orthorhombic silver sulphate (Fddd), fluorine replacing oxygen (F_O), in the growth limit that most favours this defect | r²SCAN with HSE06 band edges | formation energy ΔEf with the Fermi level at the center of the bandgap 1.27 eV